Calculated properties

With DFT (LDA), we obtain for KRbTlI$_{3}$ (space group C2/c) a formation energy of -1.50 eV per atom.
With r2SCAN with HSE06 band edges, we obtain for an yttrium-on-barium substitution (Y$_{Ba}$) in BaWO$_{4}$-II (site 4e at 0.5 0.56 0.85) (remark: further charges may be stable) a unpaired electrons (charge +1) of 0.00 and a unpaired electrons (charge 0) of 1.
Calculations on Ca$_{2}$NiGa$_{3}$ (space group Cm) with DFT-r2SCAN yield a states at the Fermi level of 0.37 per eV per atom.
With DFT-r2SCAN, we obtain for Zr$_{2}$Zn$_{3}$Al (space group Fmmm) a mean Bader basin volume (Zr) of 16.0 Å³, a mean Bader basin volume (Zn) of 18.8 Å³ and a mean Bader basin volume (Al) of 15.1 Å³.
Calculations on Ba$_{4}$Bi$_{2}$P (space group C2/m) with r2SCAN+rVV10 yield a calculated band gap of 0.15 eV.
Calculations on MgNiIrSn (space group I$\bar{4}$m2) with DFT-r2SCAN yield a quadrupole coupling size (Ni) of 2.82 MHz, a highest NQR line (Ni) of 1.41 MHz, a field gradient Vzz (Sn) of -1.25 ×10²¹ V/m² and a field gradient's asymmetry (Sn) of 0.00.
With DFT-r2SCAN, we obtain for LaScO3 (space group R3c) a lowest optical phonon at the zone centre (negative if imaginary) of 51.34 cm⁻¹.
Calculations on FeZrCl$_{6}$ (space group C2/c) with r2SCAN+U+rVV10 and HSE06 (remark: has imaginary modes) yield an electronic permittivity of 3.35, a refractive index of 1.83, a birefringence of 0.160, a reflectance below the gap of 0.086, an electronic polarisability of 21.0 Å³ per formula unit and a highest polar longitudinal frequency of 359 cm-1.